First-principles data

r2SCAN meta-GGA predicts that Zn2Pt3O8 (#12) has a cohesive energy including spin-orbit coupling of 4.09 eV/atom.
r2SCAN meta-GGA predicts that ZrTiSnC (#164) has a 450 nm reflectance of 48 %, a 550 nm reflectance of 50 %, a 633 nm reflectance of 47 % and a 650 nm reflectance of 48 %.
r2SCAN+rVV10 predicts that C10H11BrN4 (#2) has a bulk elastic modulus of 13 GPa.
HSE06 hybrid DFT gives Ge2P2S6 (#14) a computed smallest direct gap of 2.80 eV and a computed electronic band gap E_g with SOC included of 2.79 eV.
mBEEF predicts that In3PSb2 (#8) (remark: doubtful: the cells may differ in a second way, such as a distortion that only some of them made, so their differences needn't come from the stated change) has an electronic density of states near the Fermi level (within about 0.2 eV) of 0.319 states/eV per atom.
PBEsol + SOC predicts that SrRh2Sn2 (#129) has a transition temperature T_c calculated with μ* set to 0.10 of 0.38 K and a transition temperature T_c calculated with μ* set to 0.16 of 0.00 K.
HSE06 hybrid DFT predicts that Ba2SiSSe3 (#11) has a heat of formation of -1.67 eV/atom.
HSE06 hybrid DFT gives RbTlCeCl6 (#163) a computed smallest direct gap of 2.39 eV, a computed electronic band gap E_g with SOC included of 2.22 eV and a computed SOC-corrected minimum direct gap of 2.26 eV.
r2SCAN meta-GGA predicts that TiWCr (I4mm) has an unscreened Drude plasma frequency ħω_p of 5.48 eV, a minimum principal-axis bare plasma energy ħω_p,min of 3.82 eV, a position of the lowest plasmon resonance of 12.23 eV, a solar absorptivity of the opaque material of 39 %, a luminous transmittance of a 10 nm thick film of 14 % and a spectral width of the hyperbolic regime of 0.00 eV.
r2SCAN meta-GGA gives K5LaO4 (Immm) a hole mass parallel to the c-axis of 8.9 m_e, a hole eff. mass (b direction) of 12 m_e and a m*_h,a of 22 m_e.
HSE06 hybrid DFT gives N incorporated on the O sublattice in Sr2InTaO6 (#12) (on the 8j site with fractional coordinates 0.04, 0.26, 0.3) (remark: further charges may be stable) a (3+/2+) CTL above the VBM of 1.11 eV, a (3+/2+) CTL below the CBM of 4.61 eV, a (2+/0) CTL above the VBM of 1.79 eV, a (2+/0) CTL below the CBM of 3.93 eV, a (0/−) CTL above the VBM of 1.96 eV and a (0/−) CTL below the CBM of 3.76 eV.
r2SCAN meta-GGA predicts that NiIrZnSn (F-43m) has a ħω_p of 6.38 eV, an rms band velocity at the Fermi level of 6.30 ×10⁵ m/s, a product of resistivity and mean free path of 8.44 ×10⁻¹⁶ Ω m² and a transport spin polarization of 10 %.